Simulation summary

| Crystal | Symmetry | Method | MLIP-predicted c-axis CTE at room temperature [10⁻⁶/K] |
|---|---|---|---|
| MoReSi2 | P-6m2 | a learned potential, quasi-harmonic to first order, on a structure that the potential relaxed and DFT didn't | 8.4 |